{"compound": "RbTaOBr4", "space_group": "C2", "method": "r2SCAN+rVV10", "energy above hull [meV/atom]": 2, "cohesive energy [eV/atom]": 4.33, "density [g/cm³]": 5.15, "formation energy with spin-orbit coupling [eV/atom]": -1.763}
{"compound": "RbHCl2", "space_group": "R-3m", "method": "r2SCAN+rVV10", "energy above hull [meV/atom]": 63, "cohesive energy [eV/atom]": 2.89, "density [g/cm³]": 1.93}
{"compound": "Ca3SiO", "space_group": "Imma", "method": "DFT-r2SCAN", "energy above hull [meV/atom]": 0.0, "cohesive energy [eV/atom]": 4.39, "density [g/cm³]": 2.63}
{"compound": "lithium thallium fluoride LiTl3F6", "space_group": "Fm-3m", "method": "DFT-r2SCAN", "energy above hull [meV/atom]": 10, "cohesive energy [eV/atom]": 3.54, "density [g/cm³]": 7.97, "formation energy with spin-orbit coupling [eV/atom]": -2.177}
{"compound": "sodium copper neptunium bromide NaCuNpBr6", "space_group": "P-31c", "method": "r2SCAN+U+rVV10", "energy above hull [meV/atom]": 22, "density [g/cm³]": 5.07}
{"compound": "MnPSe3", "space_group": "C2/m", "method": "r2SCAN+rVV10", "energy above hull [meV/atom]": 0.0, "cohesive energy [eV/atom]": 3.53, "density [g/cm³]": 4.54}
{"compound": "WMoTeSe3", "space_group": "P3m1", "method": "r2SCAN+rVV10", "energy above hull [meV/atom]": 26, "cohesive energy [eV/atom]": 4.72, "density [g/cm³]": 8.18, "formation energy with spin-orbit coupling [eV/atom]": -0.532}
{"compound": "NpOF4", "space_group": "I4/m", "method": "r2SCAN+rVV10", "energy above hull [meV/atom]": 107, "cohesive energy [eV/atom]": 5.12, "density [g/cm³]": 6.33, "formation energy with spin-orbit coupling [eV/atom]": -3.282}
{"compound": "RaCoO2Cl", "space_group": "Cmcm", "method": "r2SCAN+U", "remark": "Two compounds that might be among its lowest competing phases, Ra5Co5O13Cl (structure by analogy, space group P6_3/mmc, with 48 atoms in its primitive cell) and Ra2Co4O7Cl (structure by analogy, space group R-3m, with 28 atoms in its primitive cell), went uncalculated, so the energy above the hull may be too low", "energy above hull [meV/atom]": 12}
{"compound": "PbMgMn2Cl8", "space_group": "P2/m", "method": "r2SCAN+U+rVV10", "energy above hull [meV/atom]": 55, "density [g/cm³]": 3.58, "formation energy with spin-orbit coupling [eV/atom]": -1.622}
{"compound": "barium titanium oxide BaTi6O12", "space_group": "P-1", "method": "r2SCAN+U", "energy above hull [meV/atom]": 0.0, "density [g/cm³]": 4.43}
{"compound": "potassium calcium uranium selenide K3Ca2USe6", "space_group": "C2/m", "method": "r2SCAN+rVV10", "energy above hull [meV/atom]": 0.0, "cohesive energy [eV/atom]": 4.26, "density [g/cm³]": 4.33, "formation energy with spin-orbit coupling [eV/atom]": -1.820}
{"compound": "Ra2SbCl", "space_group": "R-3m", "method": "r2SCAN+rVV10", "energy above hull [meV/atom]": 39, "cohesive energy [eV/atom]": 3.68, "density [g/cm³]": 5.99, "formation energy with spin-orbit coupling [eV/atom]": -1.815}
{"compound": "chromium vanadium oxide CrVO3", "space_group": "P1", "method": "r2SCAN+U", "energy above hull [meV/atom]": 9, "density [g/cm³]": 5.05}
{"compound": "NaBeN", "space_group": "Cmce", "method": "DFT-r2SCAN", "energy above hull [meV/atom]": 0.0, "cohesive energy [eV/atom]": 3.97, "density [g/cm³]": 2.36}
{"compound": "CsMgMnBr5", "space_group": "C2/c", "method": "r2SCAN+U+rVV10", "energy above hull [meV/atom]": 84, "density [g/cm³]": 3.84}
{"compound": "silver scandium telluride AgScTe2", "space_group": "P-42_1m", "method": "r2SCAN+rVV10", "energy above hull [meV/atom]": 18, "cohesive energy [eV/atom]": 4.01, "density [g/cm³]": 6.42, "formation energy with spin-orbit coupling [eV/atom]": -0.906}
{"compound": "titanium tin oxide Ti3SnO7", "space_group": "P2_1/m", "method": "DFT-r2SCAN", "energy above hull [meV/atom]": 36, "cohesive energy [eV/atom]": 6.32, "density [g/cm³]": 4.71, "formation energy with spin-orbit coupling [eV/atom]": -2.938}
{"compound": "zinc manganese gallium oxide ZnMn2GaO6", "space_group": "P1", "method": "r2SCAN+U", "energy above hull [meV/atom]": 56, "density [g/cm³]": 5.75}
{"compound": "K2SrInCl5", "space_group": "Cmc21", "method": "r2SCAN+rVV10", "energy above hull [meV/atom]": 100, "cohesive energy [eV/atom]": 3.58, "density [g/cm³]": 2.51}
{"compound": "sodium yttrium uranium selenide Na3Y2USe6", "space_group": "C2/m", "method": "r2SCAN+rVV10", "energy above hull [meV/atom]": 6, "cohesive energy [eV/atom]": 4.70, "density [g/cm³]": 5.15, "formation energy with spin-orbit coupling [eV/atom]": -1.833}
{"compound": "magnesium cadmium zinc oxide MgCdZn2O4", "space_group": "I-42m", "method": "DFT-r2SCAN", "energy above hull [meV/atom]": 72, "cohesive energy [eV/atom]": 3.94, "density [g/cm³]": 5.39}
{"compound": "cesium ruthenium chloride CsRuCl6", "space_group": "R-3m", "method": "r2SCAN+rVV10", "energy above hull [meV/atom]": 9, "cohesive energy [eV/atom]": 3.10, "density [g/cm³]": 3.31}
{"compound": "Nd2MoTe3O12", "space_group": "Pnma", "method": "r2SCAN+rVV10", "remark": "4f levels left out", "energy above hull [meV/atom]": 0.0, "density [g/cm³]": 6.01, "formation energy with spin-orbit coupling [eV/atom]": -2.199}